{"formula": "PrRuGe", "sg": "P4/nmm, #129", "xc": "r2SCAN meta-GGA", "unit cell volume [Å³]": 129.4, "number of formula units Z": 2}
{"formula": "Ca5S4Se", "sg": "C2/m, #12", "xc": "DFT-LDA", "unit cell volume [Å³]": 448.2, "number of formula units Z": 2, "volume per atom [Å³]": 22.41}
{"formula": "U2Sb3As", "sg": "P-4m2", "xc": "r2SCAN meta-GGA", "cell volume V (6 atoms) [Å³]": 159.0, "volume per atom [Å³]": 26.50}
{"formula": "Na3Sn4S8", "sg": "P2/m, #10", "xc": "r2SCAN+rVV10", "conventional cell volume (Z = 2) [Å³]": 691.5}
{"formula": "HgSn3SbAs", "sg": "P21/m, #11", "xc": "r2SCAN meta-GGA", "cell volume (12 atoms) [Å³]": 323.3}
{"formula": "ScAg2Ga2", "sg": "I4/mmm, #139", "xc": "revTPSS", "volume of the conventional unit cell [Å³]": 180.4, "number of formula units Z": 2}
{"formula": "rutile germania", "xc": "r2SCAN, at 300 K with vibrations", "volume of the unit cell (Z = 2) [Å³]": 56.40, "volume per atom [Å³]": 9.400}
{"formula": "Fe4Co", "sg": "I4/m, #87", "xc": "DFT (PBEsol)", "cell volume V [Å³]": 110.0, "number of atoms in the cell": 10}
{"formula": "Y4GaN5", "sg": "R3m, #160", "xc": "DFT (PBEsol)", "conventional cell volume (hexagonal axes, Z = 3) [Å³]": 497.7, "volume per atom [Å³]": 16.59}
{"formula": "C12H11NO2", "sg": "P-1, #2", "xc": "r2SCAN+rVV10", "cell volume V [Å³]": 485.2, "number of atoms in the cell": 52}
{"formula": "Sc2Y2GaP5", "sg": "R-3m, #166", "xc": "DFT (PBEsol)", "volume of the conventional unit cell (hexagonal axes, Z = 3) [Å³]": 582.0, "volume per atom [Å³]": 19.40}
{"formula": "TlCuSe2", "sg": "I-42d, #122", "xc": "SCAN", "volume of the conventional unit cell [Å³]": 407.2, "number of formula units Z": 4}